DFT results

Q: What does GGA-PBEsol give for InGaTa₂O₈ (space group Cm)?
A: The unit-cell volume is 321.8 Å³, the number of formula units Z is 2 and the volume per atom is 13.41 Å³.

Task: estimate the r²SCAN result for Zr₂N₂S (space group P3̄m1).
Answer: unit-cell volume 73.00 Å³ and number of atoms in the cell 5

Q: What does MACE-MPA-0 (machine-learned potential) give for Fe₂CoNi (space group P4/mmm)?
A: The unit-cell volume is 46.88 Å³ and the number of atoms in the cell is 4.

Task: estimate the vdW-DF2 result for HfO2 (space group C2/m).
Answer: unit-cell volume 367.3 Å³ and number of atoms in the cell 24

Q: What does r²SCAN give for WP (space group P6̄m2)?
A: The unit-cell volume is 28.88 Å³ and the number of formula units Z is 1.

Q: What does GGA-PBE give for CoPdO₂ delafossite?
A: The unit-cell volume (hexagonal axes, Z = 3) is 126.5 Å³.

Task: estimate the MACE-MPA-0 (machine-learned potential) result for Fe₃Ni₂ (space group P4/mmm).
Answer: unit-cell volume (10 atoms) 115.1 Å³

Task: estimate the mBEEF result for Li₄RhAg₃ (space group R3̄m).
Answer: unit-cell volume (hexagonal axes) 335.0 Å³, number of atoms in the cell 24 and volume per atom 13.96 Å³

Q: What does PET-OMat-S+D3(BJ) (machine-learned potential) give for CrSiTe₃ (space group R3̄)?
A: The unit-cell volume (hexagonal axes) is 777.7 Å³ and the number of formula units Z is 6.

Task: estimate the GGA-PBEsol result for ZnTe (space group F4̄3m).
Answer: unit-cell volume (8 atoms) 223.3 Å³

Task: estimate the r2SCAN+rVV10 result for ScTeCl (space group P4₂/mmc).
Answer: unit-cell volume 359.9 Å³ and number of atoms in the cell 12

Task: estimate the GGA-PBEsol result for TaHfWMo (space group F4̄3m).
Answer: unit-cell volume 272.4 Å³, number of formula units Z 4 and volume per atom 17.03 Å³

Task: estimate the r²SCAN result for BeSiSb₂ (space group Pmma).
Answer: unit-cell volume (8 atoms) 195.5 Å³

Task: estimate the GGA-PBEsol result for RbAgH2I4 (space group I222).
Answer: unit-cell volume 528.0 Å³ and number of formula units Z 2

Task: estimate the HSE result for MoV₅ (space group Cmmm).
Answer: unit-cell volume (12 atoms) 161.0 Å³

Task: estimate the GGA-PBE result for Be₂Pd₃ (space group Fmmm) (remark: doubtful: it relaxed to a cell whose proportions differ from the given one's by over 8%).
Answer: unit-cell volume 242.6 Å³ and number of atoms in the cell 20

Task: estimate the WC result for cubic BaZrO3 (space group Pm-3m).
Answer: unit-cell volume (Z = 1) 72.98 Å³ and volume per atom 14.60 Å³

Task: estimate the r²SCAN result for Cs2PdI4Br2 (space group I4/mmm).
Answer: unit-cell volume (Z = 2) 722.5 Å³

Q: What does r2SCAN+rVV10 give for NaCa₂N (space group P3̄m1)?
A: The unit-cell volume is 106.5 Å³ and the number of formula units Z is 1.

Task: estimate the EAM (force field) result for Ni₄Cu₃Al (space group I4/mmm) (remark: doubtful: it relaxed to a cell whose proportions differ from the given one's by over 8%).
Answer: unit-cell volume 188.4 Å³ and number of atoms in the cell 16

Q: What does MS-B86bl give for GePtO4 (space group I41md)?
A: The unit-cell volume (Z = 4) is 247.6 Å³.

Q: What does r²SCAN give for Nb₃TcH₈ (space group Pm3̄m)?
A: The unit-cell volume (12 atoms) is 90.24 Å³ and the volume per atom is 7.520 Å³.

Task: estimate the r²SCAN result for Mo6SbS8 (space group R-3).
Answer: unit-cell volume (hexagonal axes, 45 atoms) 831.5 Å³

Task: estimate the r²SCAN result for CoRuB₂ (space group Pmn2₁).
Answer: unit-cell volume 69.36 Å³ and number of formula units Z 2